According to r2SCAN+U, rhombohedral PtNiBi2O6 (R3, no. 146) (at 300 K) has a lattice thermal conductivity κ_L of 4.9 W/mK, a lattice thermal conductivity κ_l in the absence of isotopic disorder of 4.9 W/mK, a lattice thermal conductivity including grain-boundary scattering (100 nm grains) of 2.9 W/mK, a phonon thermal diffusivity D_ph of 1.8 mm²/s, a constant-volume volumetric heat capacity ρc_v of 2.69 MJ/(m³ K) and a heat-capacity-weighted anharmonic linewidth-to-frequency ratio in percent of 3.4.
According to r2SCAN+U, rhombohedral MnSiF6 (R-3, no. 148) has a maximum sphere-projected spin moment of 4.30 μ_B.
According to r²SCAN, tetragonal Rh2BaSb2 (P4/nmm, no. 129) has a real part of the dielectric function at 633 nm of -1.6 and an ε_2 at 633 nm of 11.
At the HSE06 level, RbBaTeF (P4/nmm) shows a calculated minimum direct band gap of 2.595 eV.
At the r2SCAN+U level, cubic FeRbFr2F6 (Fm-3m, no. 225) shows a cell volume per atom of 20.2 Å3/atom.
At the HSE06+SOC level, holes in δ′-SrSiO3 (P21/c) (remark: The holes are so heavy that they may hop rather than move in bands, which the calculation assumes) shows a Seebeck coefficient S at T = 300 K and doping concentration 1e+18 cm⁻³ of 747 μV K⁻¹, a Seebeck coefficient S at T = 300 K and doping concentration 1e+19 cm⁻³ of 548 μV K⁻¹, a Seebeck coefficient S at T = 300 K and doping concentration 1e+20 cm⁻³ of 350 μV K⁻¹ and a Seebeck coefficient S at T = 300 K and doping concentration 1e+21 cm⁻³ of 151 μV K⁻¹.
According to r²SCAN, tetragonal Ga7ZnCa2 (P-4m2, no. 115) has a resistivity × MFP, worst axis of 55.7 ×10⁻¹⁶ Ω m².
At the r2SCAN+rVV10 level, orthorhombic GaY2Te (Cmcm, no. 63) shows an occupation n_5s per Te atom of 1.6, a DOS-weighted average of E − E_F over occupied Te 5s states of -12.40 eV, an occupation n_5p per Te atom of 4.5 and a DOS-weighted average of E − E_F over occupied Te 5p states of -4.07 eV.
At the r²SCAN level, Y4PtPSe2 (P2/m) shows an average interband ε₂ between 800 and 2500 nm of 16.
At the r²SCAN level, tetragonal CuYbAs2 (P4/nmm, no. 129) shows a main component V_zz of the EFG tensor at Cu of 1.19 ×10²¹ V/m², a η_Q(Cu) of 0.00, a magnitude of e²qQ/h at the Cu site of 6.35 MHz and a frequency of the uppermost Cu NQR line of 3.17 MHz.
At the r2SCAN+rVV10 level, rhombohedral MoTa4Se9S (R3m, no. 160) shows a spin polarisation of the current of 2 %.
According to r²SCAN, tetragonal Au4RhCa5 (P4/mmm, no. 123) has a calculated E_g^SOC of 0.00 eV.
According to r2SCAN+rVV10, a monoclinic CaSb2F8(110) slab (C2/m, no. 12) (F-terminated, with F and Sb beneath) has a vertical relaxation of surface fluorine (negative towards the centre of the slab) of -1.55 Å.
At the PBEsol+DMFT level, tetragonal Fe2VCSn (P4/mmm, no. 123) (remark: not the ground state) shows a highest long-lived on-site d-electron moment in the paramagnetic (PM) phase of 1.323 μ_B, a maximum short-time (τ = 0) d-shell moment of 2.076 μ_B and a quasiparticle mass enhancement of 3.273.
At the r²SCAN level, tetragonal Pd2EuP2 (I4/mmm, no. 139) shows an interband ε_2 at 0.5 eV of 62, an interband ε_2 at 0.75 eV of 33, an interband ε_2 at 1 eV of 14, an interband ε_2 at 1.25 eV of 11, an interband ε_2 at 1.5 eV of 13 and an interband ε_2 at 2 eV of 15.
At the r2SCAN with HSE06 band edges level, a zinc-on-copper antisite (ZnCu) in wurtzite-stannite ZnCu2SiS4 (in the growth that favours it most) shows a formation energy in the +1 charge state with the Fermi level at the valence band maximum of -0.43 eV and a formation energy in the -1 charge state with the Fermi level at the valence band maximum of 4.44 eV.
According to r²SCAN, hexagonal CrBeDy3S7 (P6_3, no. 173) has a vibrational Helmholtz free energy at 50 K of 42 meV atom⁻¹, a vibrational Helmholtz free energy at 100 K of 39 meV atom⁻¹, a vibrational Helmholtz free energy at 200 K of 25 meV atom⁻¹, a vibrational Helmholtz free energy at 298 K of 0.0 meV atom⁻¹, a vibrational Helmholtz free energy at 600 K of -116 meV atom⁻¹ and a vibrational Helmholtz free energy at 1000 K of -328 meV atom⁻¹.
At the r2SCAN+U level, orthorhombic VFeFrF6 (Imma, no. 74) shows a maximum sphere-projected spin moment of 3.45 μ_B and an energy of the most stable non-altermagnetic spin configuration with respect to the most stable altermagnetic one of -0.1 meV per magnetic atom.
According to GGA-PBEsol, tetragonal ZnBeSe2 (P-4m2, no. 115) (-1% uniaxial strain along [001]) has a cell volume per atom of 19.4 Å3/atom.
According to r2SCAN+U, LiFeV(P2O7)2 (P1) has an average spin moment per Fe atom including induced moments of 5 μ_B and an average spin moment per V atom including induced moments of 1 μ_B.
At the LDA level, monoclinic BaAs2Bi (C2/m, no. 12) shows a calculated energy gap of 0.00 eV.
At the r2SCAN on a learned potential's paths level, oxygen vacancy hopping in orthorhombic HfBa2O4 (Pbam, no. 55) (ion charge: -2, path: the easiest) shows an activation barrier for hopping of 0.33 eV.
At the r²SCAN level, a tetragonal Cu2SrO2(100) slab (I4_1/amd, no. 141) (terminated by a half-occupied layer of Cu, with SrCuO2 beneath) shows an unoccupied surface-state position below the conduction band edge of 0.81 eV and a mean of the two principal surface stresses (tension positive) of 1.3 N/m.
According to GGA-PBEsol, cubic SnNiCuSc (F-43m, no. 216) has an elastic-constant Debye temperature T_D of 337.7 K.
At the r2SCAN+rVV10 level, monoclinic IrRb2Cl4F2 (C2/m, no. 12) shows a site-projected magnetic moment of Ir of 0.48 μ_B and a site-projected magnetic moment of F of 0.07 μ_B.
According to r²SCAN, rhombohedral VBN2 (R3m, no. 160) has a K_0 of 329 GPa.
According to r2SCAN+rVV10, monoclinic SrP2S6 (C2/c, no. 15) has a shortest P–S bond length of 1.95 Å and a shortest Sr–S bond length of 3.00 Å.
According to r²SCAN, monoclinic Na2OHI (P2_1/m, no. 11) has a ΔH_f of -1.45 eV atom⁻¹.
At the r²SCAN level, tetragonal GaPd8 (I4/mmm, no. 139) shows an unscreened plasma frequency of 5.59 eV, a square root of the mean-square Fermi velocity of 3.77 ×10⁵ m/s, a bulk resistivity × electron mean free path of 7.45 ×10⁻¹⁶ Ω m², a lowest plasma frequency ω_p of 5.36 eV, an ω_p,max of 6.02 eV and a ρλ along the most favorable axis of 6.69 ×10⁻¹⁶ Ω m².
At the r²SCAN level, orthorhombic IrYbGe (Pnma, no. 62) shows a resistivity × MFP, worst axis of 38.1 ×10⁻¹⁶ Ω m².
At the the study of adsorption in HSE06 (starting from r2SCAN+rVV10's structures) level, the (010) surface of K2SiAs2 (Ibam) shows a ΔE_O* (HSE06) of 0.44 eV.
According to r2SCAN+U, infinite-layer CuCaO2 has an average QTAIM charge of Ca of 1.58 e, an average QTAIM charge of Cu of 1.02 e and an average QTAIM charge of O of -1.30 e.